Within r2SCAN with HSE06 band edges, interstitial Y in Y4GeO8 (space group Pnma) (in the growth that favours it most) (remark: further charges may be stable) is found to have a formation energy for EF in the middle of the band gap of 4.39 eV.
The (112) face of BaSr2AlO4F (space group I4/mcm) (terminated by half a layer of Al2F2 over O) was studied in r2SCAN, where its occupied surface-state energy relative to the VBM equals 0.12 eV, its lowest empty surface level below the bottom of the conduction band equals 1.41 eV and its direction-averaged surface stress (tensile positive) equals 1.0 N/m.
TiAu4 (space group I4/m) (at 600 K) was studied in r2SCAN (remark: metallic, and in good metals electrons carry most of the heat; the lattice part leaves out scattering by electrons, so may be too high), where its κL along a equals 1.2 W/m·K, its b-axis lattice thermal conductivity equals 1.2 W/m·K and its c-axis phonon thermal conductivity kph equals 1.3 W/m·K.
Co3(C2O4)(SeO3)2 (space group C2/m) was studied in r2SCAN+U, where its C11 equals 150 GPa, its C12 equals 36.6 GPa, its C13 equals 62.3 GPa, its C22 equals 148 GPa, its C23 equals 38.8 GPa and its C33 equals 127 GPa.
Li5Nb5WO18 (space group P1) was studied in r2SCANh, where its bandgap calculated with spin–orbit coupling (SOC) equals 5.11 eV, its D_calc equals 4.80 g cm⁻³ and its energy relative to competing phases equals 50 meV per atom.
WSeS/PdSe2 bilayer was studied in r2SCAN+rVV10 with HSE06 band edges, where its CBM of WSeS relative to PdSe2 equals -0.278 eV.
Within r2SCAN+rVV10 with HSE06 band edges, C19H20O (space group Cmc21) is found to have an n-type Fermi-level limit below the conduction band edge of 1.01 eV.
Within r2SCAN, HfNi5 (space group P6/mmm) is found to have a product of resistivity and electron mean free path along the least favourable axis of 11.2 ×10⁻¹⁶ Ω m² and a spin polarisation of the current of 2 %.
HfAu3 (space group Pmmn) was studied in r2SCAN, where its density of states at the Fermi energy including spin-orbit interaction equals 0.40 per eV per atom.
Ba4Cu2O7 (space group P21/c) was studied in r2SCAN, where its largest phonon frequency in the Brillouin zone equals 611 cm-1, its frequency of the highest longitudinal optical (LO) mode at the Γ point equals 611 cm-1, its average phonon frequency equals 259 cm-1, its TD derived from the average phonon frequency equals 497 K, its largest frequency gap in the phonon band structure equals 15 cm-1 and its zero-point energy equals 48.2 meV per atom.
Within LDA, Ba2Li6In (space group P-3m1) (-3% uniaxial strain along [0001]) is found to have a calculated energy band gap of 0.00 eV.
MgCdS2 (space group P-4m2) was studied in HSE06, where its calculated energy band gap equals 3.01 eV.
Within r2SCAN with HSE06's shift, glassy As43Ga21S27Se9 (remark: a learned potential made the glass; this method failed a lab check: Tauc gap, between like materials) is found to have a calculated Tauc-plot optical bandgap of 1.440 eV.
A nanosheet of Sb2Te3 was studied in r2SCAN, where its mean nearest-neighbor separation equals 2.908 Å, its thickness between the outermost atoms equals 6.546 Å, its lattice parameter a equals 4.269 Å, its lattice parameter b equals 10.73 Å and its average distance from the Te site to the atoms in its nearest-neighbour shell equals 3.089 Å.
Within r2SCAN+rVV10, Cr2TaMoC4 (space group P2/m) is found to have a volume per atom of 9.9 Å³ per atom.
Within r2SCAN+rVV10, In5Bi2Te (space group Cm) is found to have an unscreened Drude plasma energy of 5.50 eV, a minimum Drude plasma frequency over polarization directions of 5.00 eV, a lowest plasmon frequency of 12.93 eV, a plasmonic figure of merit −ε′/ε″ at 633 nm of 0.52, a solar absorptance αs (opaque) of 27 % and a visible light transmission (VLT) through a 10 nm film of 13 %.
Within r2SCAN, the (31-1) face of Ca4Al2Si2O11 (space group C2) (terminated by half a layer of O over 2 O and, on the other side, terminated by half a layer of O over CaO2) is found to have an average surface formation energy of 1.18 J m⁻² and a mean tensile surface stress averaged over in-plane directions of 1.9 N/m.
Zr6Pd5Au (space group C2/m) was studied in r2SCAN, where its reflectance (λ = 450 nm) equals 39 %, its reflectance (λ = 550 nm) equals 52 %, its reflectance (λ = 633 nm) equals 61 % and its reflectance (λ = 650 nm) equals 62 %.
Li2TaO3 (space group Fddd) was studied in r2SCAN, where its vibrational free energy at 50 K equals 67 meV per atom, its vibrational free energy at 100 K equals 65 meV per atom, its vibrational free energy at 200 K equals 58 meV per atom, its vibrational free energy at 298 K equals 42 meV per atom, its vibrational free energy at 600 K equals -40 meV per atom and its vibrational free energy at 1000 K equals -205 meV per atom.
Within r2SCAN+SOC, the (010) face of RuBiAs (space group P21/c) (9.7 Å film) is found to have a work function of 4.44 eV.
Mn3Fe (space group Cmmm) was studied in r2SCAN, where its product of resistivity and electron mean free path along the least favourable axis equals 28.7 ×10⁻¹⁶ Ω m².
KNaHgI4 (space group P21/m) was studied in r2SCAN+rVV10, where its number of electrons in occupied 3p states per K atom equals 6.0, its mean energy of the filled potassium 3p states measured from the valence band edge equals -13.15 eV, its number of electrons in occupied 5d states per Hg atom equals 10, its mean energy of the filled mercury 5d states measured from the valence band edge equals -6.13 eV, its number of electrons in occupied 5p states per I atom equals 5.6 and its mean energy of the filled iodine 5p states measured from the valence band edge equals -1.28 eV.
In the lab, KB6 (Pm-3m) shows a = 4.232 Å. Within r2SCAN, KB6 (space group Pm-3m) is found to have a lattice parameter a of 4.208 Å.
A La substitutional on Ba in Ba6SrZr(BO3)6 (space group R-3) was studied in HSE06, where its charge-state transition level (+/0) referenced to the VBM equals 4.94 eV and its charge-state transition level (+/0) under the CBM equals 0.94 eV.
TaBe3 (space group R-3m) was studied in r2SCAN, where its average self-force constant of Ta equals 275 N/m and its average self-force constant of Be equals 147 N/m.
Within r2SCAN+rVV10, CsNaAsCl6 (space group P312) is found to have a principal component of the electric field gradient at the cesium site of -5.87 ×10²¹ V/m², a (Vxx − Vyy)/Vzz at the Cs site of 0.00, an absolute value of the nuclear quadrupole coupling constant of cesium of 0.487 MHz, a highest zero-field quadrupole resonance frequency of the Cs nuclei of 0.104 MHz, a principal component of the electric field gradient at the sodium site of 0.43 ×10²¹ V/m² and a (Vxx − Vyy)/Vzz at the Na site of 0.00.
Within r2SCAN+rVV10, La2Ga2Te (space group R-3m) is found to have a reflectance (λ = 450 nm) of 39 %, a reflectance (λ = 550 nm) of 45 %, a reflectance (λ = 633 nm) of 50 % and a reflectance (λ = 650 nm) of 49 %.
Within r2SCAN, HfZrPt4Al2 (space group P-6m2) is found to have a number of electrons in occupied 3p states per Al atom of 2.4 and a centroid of the occupied Al 3p PDOS (EF = 0) of -3.56 eV.
LaVN2 (space group C2) was studied in r2SCAN, where its number of electrons in occupied 5d states per La atom equals 1.5, its centroid of the occupied La 5d PDOS (EF = 0) equals -3.69 eV, its number of electrons in occupied 4f states per La atom equals 0.2, its centroid of the occupied La 4f PDOS (EF = 0) equals -2.83 eV, its number of electrons in occupied 3d states per V atom equals 3.3 and its centroid of the occupied V 3d PDOS (EF = 0) equals -3.47 eV.
Within r2SCAN, Cu6Zn8Ga (space group R-3) is found to have a number of electrons in occupied 3d states per Cu atom of 9.8, a centroid of the occupied Cu 3d PDOS (EF = 0) of -3.45 eV, a number of electrons in occupied 3d states per Zn atom of 10, a centroid of the occupied Zn 3d PDOS (EF = 0) of -7.36 eV, a number of electrons in occupied 4s states per Ga atom of 1.5 and a centroid of the occupied Ga 4s PDOS (EF = 0) of -6.70 eV.
Within r2SCAN + SOC, hole transport in tetragonal PdO (space group P42/mmc) (remark: The undoped crystal's own electrons and holes change the coefficient by 10 μV/K or more up to 10²¹ per cm³ at 300 K, up to 10²¹ at 600 K and up to 10²¹ at 900 K, and the second set's often at heavier doping and lower temperature too. Those values hang on the overlap, and on giving electrons and holes the same relaxation time. r2SCAN can close a real gap) is found to have a (S²σ/τ)_max at T = 300 K of 11 ×10¹⁰ W/(m K² s), a (S²σ/τ)_max at T = 600 K of 18 ×10¹⁰ W/(m K² s) and a (S²σ/τ)_max at T = 900 K of 20 ×10¹⁰ W/(m K² s).
Ba4PbSbO8 (space group Cmmm) was studied in r2SCAN, where its E_form equals -2.37 eV/atom.